Calculated properties

When triclinic C₃H₁₅Mo₃N₃S₄ (P1̄) is calculated with r2SCAN+rVV10 shifted to the HSE06 gap, the refractive index extrapolated to infinite wavelength is 2.66, the electronic dielectric constant is 7.08, the n at 589 nm is 2.42, the optical anisotropy Δn in the long-wavelength limit is 0.041, the Δn at 589 nm is 0.043 and the absorption threshold for vertical transitions at α = 1 μm⁻¹ is 1.15 eV. When monoclinic CaSiF₆·2H₂O (P2₁/c) is calculated with r2SCAN shifted to the HSE06 gap, the refractive index extrapolated to infinite wavelength is 1.42, the electronic dielectric constant is 2.02, the n at 589 nm is 1.43, the optical anisotropy Δn in the long-wavelength limit is 0.011, the Δn at 589 nm is 0.011 and the Abbe number (νd) is 120.